Simulation summary

According to r2SCAN, cubic NbO3Tl [Fd-3m] has a unit cell volume (80 atoms) of 1215 Å³ and a volume per atom of 15.19 Å³. According to r2SCAN, orthorhombic B2CMo3N3Zr3 [Amm2] has a volume of the unit cell (24 atoms) of 269.5 Å³ and a volume per atom of 11.23 Å³. At the r²SCAN+rVV10 level, Ba2Y2Bi3 [R-3m] shows a unit cell volume (hexagonal axes, Z = 3) of 853.9 Å³ and a volume per atom of 40.66 Å³. At the r2SCAN level, CaB2C6 [Amm2] shows a unit cell volume (Z = 2) of 206.1 Å³. According to r2SCAN, tetragonal AsMn2Ni9 [P4/mmm] has a unit cell volume (Z = 1) of 134.4 Å³. At the PBEsol level, tetragonal As2Ba2O2Zn3 [I4/mmm] shows a cell volume (Z = 2) of 334.1 Å³ and a volume per atom of 18.56 Å³. According to PBE0, VOCl [Pmmn] has a cell volume of 110.8 Å³ and a number of atoms in the cell of 6. According to RPBE, K2Hg(CN)4 [Fd-3m] has a conventional cell volume of 2370 Å³ and a number of formula units Z of 8. According to SOGGA, Hg2Be4S3Se3 [P3m1] has a volume of the conventional unit cell of 225.1 Å³, a number of formula units Z of 1 and a volume per atom of 18.76 Å³. At the PBE level, hexagonal N8Sn3Ti3 [P-6] shows a unit-cell volume (Z = 1) of 218.2 Å³. At the r²SCAN+U+rVV10 level, orthorhombic BrClMn [Pmn2_1] shows a unit cell volume of 144.3 Å³ and a number of atoms in the cell of 6. At the r2SCAN level, trigonal GeO6SeSr [P-31c] shows a unit cell volume of 226.6 Å³ and a number of atoms in the cell of 18.